Calculated properties

r²SCAN gives BaPt2Ga2 [P4/nmm] a ρλ along the worst axis of 44.4 ×10⁻¹⁶ Ω m². r²SCAN gives ordered Ba0.5Sr0.5F [R-3m] a ρλ along the worst axis of 137 ×10⁻¹⁶ Ω m².